crystal	symmetry	functional	computed band gap of the insulating spin channel [eV]
monoclinic nickel vanadium oxide NiVO₄	C2/m, no. 12	r2SCAN+U	2.41
monoclinic potassium cadmium uranium telluride K₂CdUTe₄	P2/m, no. 10	r2SCAN+rVV10	1.46
Rb3Cu2CoCl9	P-3m1	r2SCAN+U	2.63
B2 EuTe	-	r2SCAN+rVV10	1.01
trigonal MnNiSbO₆	P3̄1c, no. 163	r2SCAN+U	3.02
cubic rubidium sodium magnesium fluoride Rb₂NaMgF₆	Fm3̄m, no. 225	r²SCAN	8.54
GdCu3Mn4O12	Im-3	r2SCAN+U	2.05
monoclinic potassium uranium sulfide K₂US₃	C2/m, no. 12	r2SCAN+rVV10	3.33
monoclinic potassium vanadium bromide KV₂Br₈	C2/m, no. 12	r2SCAN+U+rVV10	3.68
orthorhombic uranium plutonium nitride UPu₂N₄	Pbam, no. 55	r²SCAN	1.83
CrV2O6	C2/m	r2SCAN+U	3.39